Simulation summary

1. Li6NI3 [R-3]: HSE06+D3 unit cell volume (hexagonal axes) 587.1 Å³, number of formula units Z 3
2. Ca2Al3Ge [R-3m]: DFT-r2SCAN volume of the conventional unit cell (hexagonal axes) 371.9 Å³, number of atoms in the cell 18, volume per atom 20.66 Å³